DFT results

Formula & Space group & Theory & Result \\
\hline
PbSnMgSe3 & P21/m & SevenNet-0 (machine-learned potential) & unit cell volume (12 atoms) 360.9 Å³; volume per atom 30.08 Å³ \\
Lu5Pd2Bi & I4/mcm & r2SCAN & cell volume V 777.6 Å³; number of atoms in the cell 32 \\
L12 Pd3Sn & - & TM & volume of the conventional unit cell (Z = 1) 63.16 Å³ \\
GeSiO4 & P-421m & PET-OMat-S (machine-learned potential) & unit cell volume 106.4 Å³; number of atoms in the cell 12; volume per atom 8.867 Å³ \\
RbLiF2 & Cmcm & BEEF-vdW & cell volume V 265.8 Å³; number of formula units Z 4 \\
Li2CoO2F & P-3m1 & PBE+U & unit cell volume (12 atoms) 98.52 Å³ \\
Li4ZnCuAl2 & Cmmm & r2SCAN & unit cell volume 235.4 Å³; number of formula units Z 2; volume per atom 14.71 Å³ \\
TaZn2 & P63/mmc & PET-MAD-S 1.6 (machine-learned potential) & unit cell volume (Z = 4) 174.4 Å³ \\